DFT results

Within GGA-PBE, Cd1 Pt1 Ti4 (#123) is found to have a total spin moment per formula unit of 0.00 μB.